Computed values

formula & space group & method & result \\
\hline
Ba4AgBi & C2/c & DFT (r2SCAN) & DOS(E_F) (with SOC) 0.70 per eV per atom \\
NbRhPdPt & I-4m2, tetragonal & DFT (r2SCAN) & DOS(E_F) (with SOC) 0.66 per eV per atom \\
PtBi4 & I41/a, tetragonal & r2SCAN+rVV10 & DOS(E_F) (with SOC) 0.32 per eV per atom \\
Ta2MoSeS5 & Cm, monoclinic & r2SCAN+rVV10 & DOS(E_F) (with SOC) 0.58 per eV per atom \\
Hf2ZrPd4As4 & Pm, monoclinic & DFT (r2SCAN) & DOS(E_F) (with SOC) 0.09 per eV per atom \\
SrLa3Bi4 & P2/c, monoclinic & r2SCAN+rVV10 & DOS(E_F) (with SOC) 0.42 per eV per atom \\
L12 CrPt3 & Pm-3m & DFT (r2SCAN) & DOS(E_F) (with SOC) 1.21 per eV per atom; atomisation energy per atom including spin-orbit effects 5.05 eV/atom \\
Ti4Rh5Pt4 & I4/m, tetragonal & DFT (r2SCAN) & DOS(E_F) (with SOC) 0.65 per eV per atom; atomisation energy per atom including spin-orbit effects 5.87 eV/atom \\
CaAu2Zn2Ga & P-3m1, trigonal & DFT (r2SCAN) & DOS(E_F) (with SOC) 0.32 per eV per atom \\
Ce2PtP2O & C2/m & DFT (r2SCAN) & DOS(E_F) (with SOC) 1.00 per eV per atom \\
Sc6Ir2Ga & Immm, orthorhombic & DFT (r2SCAN) & DOS(E_F) (with SOC) 0.90 per eV per atom \\
Hf2NbRu3 & P4/mmm, tetragonal & DFT (r2SCAN) & DOS(E_F) (with SOC) 0.57 per eV per atom; atomisation energy per atom including spin-orbit effects 6.77 eV/atom \\